Calculated properties

Within PET-OMAD-S (machine-learned potential), BaNiS3 (P63/mmc) is found to have a cell volume of 203.3 Å³ and a number of formula units Z of 2. Janus SnSSe was studied in PBE+D3(BJ), where its cell volume V (3 atoms) equals 72.12 Å³. Within PBE, lanthanum vanadate (P6_222) is found to have a volume of the unit cell (18 atoms) of 326.5 Å³. Within r2SCAN, Zr2CoGe (Pmc2_1) is found to have a unit cell volume of 141.5 Å³ and a number of atoms in the cell of 8.